First-principles data

Co₄Ti₄Ge₇ in I4/mmm, #139 by r2SCAN meta-GGA (remark: −0.94 eV on another face) → adsorption energy of H by r2SCAN -0.54 eV
Ga₄ZnPt₄Si₃(111) slab in P4̄3m, #215, slab: large by r2SCAN meta-GGA → adsorption energy of H by r2SCAN -0.42 eV, adsorption energy of CO by r2SCAN -0.77 eV, adsorption energy of H less that of CO by r2SCAN 0.35 eV
SnNb₃C(130) slab in Cmcm, #63, slab: large by r2SCAN meta-GGA → adsorption energy of H by r2SCAN -1.092 eV